Calculations on Ra3CoO5 [I4/mcm] with r2SCAN+U yield a conventional cell volume (36 atoms) of 670.0 Å³.
With rSCAN, we obtain for Cs3TaSe4 [I-42m] a conventional cell volume (Z = 2) of 825.6 Å³ and a volume per atom of 51.60 Å³.
With r2SCAN, we obtain for K2Au2TiSe4 [C222] a conventional cell volume of 488.2 Å³ and a number of formula units Z of 2.
Calculations on Ga5As4Sb [R-3m] with PBEsol yield a conventional cell volume (hexagonal axes) of 587.5 Å³ and a number of formula units Z of 3.
With PW91, we obtain for CdHgTe₂ [P3m1] a conventional cell volume of 146.1 Å³, a number of formula units Z of 1 and a volume per atom of 36.53 Å³.
With optB86b-vdW, we obtain for ZrBr [R3̄m] a conventional cell volume (hexagonal axes) of 298.9 Å³, a number of atoms in the cell of 12 and a volume per atom of 24.91 Å³.
With r2SCAN, we obtain for RbKZn₂Sb₂ [P3̄m1] a conventional cell volume of 194.6 Å³ and a number of atoms in the cell of 6.
Calculations on TlHS [P21] with HSE06+D3 yield a conventional cell volume (Z = 4) of 256.7 Å³.
With LDA, we obtain for ZnSiF₆ [P4/mmm] a conventional cell volume of 109.1 Å³ and a number of formula units Z of 1.
Calculations on Y₅Te [Cm] with r2SCAN yield a conventional cell volume (12 atoms) of 387.8 Å³ and a volume per atom of 32.32 Å³.
With LDA, we obtain for LaIr2Al2B [P4/mmm] a conventional cell volume of 97.45 Å³, a number of formula units Z of 1 and a volume per atom of 16.24 Å³.
With SOGGA, we obtain for Mg2TeS [Cmmm] a conventional cell volume of 455.4 Å³, a number of formula units Z of 4 and a volume per atom of 28.46 Å³.
With PBEsol, we obtain for Mn₂Fe₂Co₃ [Imm2] (remark: doubtful) a conventional cell volume (Z = 2) of 143.6 Å³.
Calculations on CaIn₂HfO₆ [R3] with r2SCAN yield a conventional cell volume (hexagonal axes) of 393.0 Å³, a number of atoms in the cell of 30 and a volume per atom of 13.10 Å³.
With mBEEF, we obtain for LiMoOsIn [F4̄3m] a conventional cell volume of 237.3 Å³, a number of atoms in the cell of 16 and a volume per atom of 14.83 Å³.
With r2SCAN, we obtain for tetragonal WSi₂ [I4/mmm] a conventional cell volume (Z = 2) of 80.52 Å³.
Calculations on Cs₃KLi₂P₂ [Pm] with PBEsol yield a conventional cell volume of 258.2 Å³, a number of formula units Z of 1 and a volume per atom of 32.27 Å³.
With r2SCAN, we obtain for Ba₄GeP₄ [P4̄3n] a conventional cell volume of 2280 Å³, a number of formula units Z of 8 and a volume per atom of 31.67 Å³.
With TM, we obtain for Sc₂InAlN₄ [Cmmm] a conventional cell volume (16 atoms) of 176.0 Å³.
Calculations on Sn4Ge3Si3 [Imm2] with GFN1-xTB (tight binding) yield a conventional cell volume of 534.0 Å³ and a number of formula units Z of 2.
With PBE, we obtain for Ca₆Ge₂SO [Fm3̄m] a conventional cell volume (40 atoms) of 991.8 Å³.
Calculations on Ag₇Al [Fm3̄m] with EAM (force field) yield a conventional cell volume (Z = 4) of 542.7 Å³.
With PBEsol, we obtain for Pb₂ZnSnS₄ [Pmm2] a conventional cell volume (Z = 1) of 183.6 Å³.
Calculations on AgAuSnO₂ [C2/c] with PBEsol yield a conventional cell volume (Z = 4) of 325.1 Å³.